[r2SCAN+rVV10] C40H24F4N2O8Rh2 (P-1, no. 2): dE_g/dP = -5.2 meV/GPa, theoretical ∂E_g/∂(ln V) = 0.05 eV, theoretical derivative of the smallest direct gap with respect to ln V = 0.05 eV, bulk modulus = 9.7 GPa
[r²SCAN] CaMgSn (P4/nmm): dE_g/dP = -7.0 meV/GPa, theoretical ∂E_g/∂(ln V) = 0.30 eV, theoretical derivative of the smallest direct gap with respect to ln V = 0.66 eV, bulk modulus = 43.1 GPa
[r²SCAN] Hg3ZrS2F6 (P-3m1, no. 164): dE_g/dP = -54.3 meV/GPa, theoretical ∂E_g/∂(ln V) = 1.51 eV, theoretical derivative of the smallest direct gap with respect to ln V = 1.91 eV, bulk modulus = 27.8 GPa
[r2SCAN+U] La2CoTiO6 (P21/c, no. 14): dE_g/dP = -14.2 meV/GPa, theoretical ∂E_g/∂(ln V) = 2.32 eV, theoretical derivative of the smallest direct gap with respect to ln V = 2.33 eV, logarithmic volume derivative of the magnetic moment = 0.02, bulk modulus = 164 GPa
[r2SCAN+rVV10] Pb2Ti3O8 (C2/m, no. 12): dE_g/dP = -56.6 meV/GPa, theoretical ∂E_g/∂(ln V) = 4.69 eV, theoretical derivative of the smallest direct gap with respect to ln V = 4.45 eV, bulk modulus = 82.9 GPa
[r²SCAN] beta-Zr2N2S: dE_g/dP = 1.7 meV/GPa, theoretical ∂E_g/∂(ln V) = -0.28 eV, theoretical derivative of the smallest direct gap with respect to ln V = -0.82 eV, bulk modulus = 170 GPa
[r2SCAN+rVV10] MgZrSe3 (P21/m): dE_g/dP = -53.9 meV/GPa, theoretical ∂E_g/∂(ln V) = 2.59 eV, theoretical derivative of the smallest direct gap with respect to ln V = 2.59 eV, bulk modulus = 48.0 GPa
[r2SCAN+U] Mn3TeO6 (R-3, no. 148): dE_g/dP = 11.8 meV/GPa, theoretical ∂E_g/∂(ln V) = -1.53 eV, theoretical derivative of the smallest direct gap with respect to ln V = -1.53 eV, logarithmic volume derivative of the magnetic moment = 0.08, bulk modulus = 130 GPa